trigonal RbY2BiTe2 in P-3m1 by r2SCAN+rVV10 → cell volume 209.4 Å³, number of formula units Z 1
triclinic HgMg3S2Se2 in P1 by PET-OMat-S+D3(BJ) (machine-learned potential) → cell volume V 198.6 Å³, number of formula units Z 1
hexagonal URu3B2 in P6/mmm by r²SCAN → cell volume V 77.34 Å³, number of atoms in the cell 6
Na3Li5Fe4O12 in C2 by r2SCAN+U → conventional cell volume 447.4 Å³, number of formula units Z 2
monoclinic CuMg2V2O8 in P2_1/c by r²SCAN → unit cell volume (26 atoms) 287.3 Å³
rhombohedral BeCdZn2Te4 in R3m by PBEsol+U → cell volume (hexagonal axes) 664.4 Å³, number of atoms in the cell 24
monoclinic KBaMn3GaAs4 in P2 by r²SCAN → cell volume (10 atoms) 236.1 Å³
monoclinic Ba2SrIn2As4 in C2/m by HSE06 → unit-cell volume (Z = 2) 545.9 Å³
Sn3Ge2Pb7 in P3m1 by PET-OMat-S (machine-learned potential) → conventional cell volume 461.2 Å³, number of formula units Z 1
hexagonal CsCrF4 in P-62m by r2SCAN+U+rVV10 → cell volume V 301.7 Å³, number of atoms in the cell 18, volume per atom 16.76 Å³
orthorhombic CoAgB2 in Amm2 by GGA-PBE → unit cell volume 82.60 Å³, number of formula units Z 2
2H-LiNbS2 in P6_3/mmc by PET-OMat-S (machine-learned potential) → conventional cell volume 128.4 Å³, number of atoms in the cell 8, volume per atom 16.05 Å³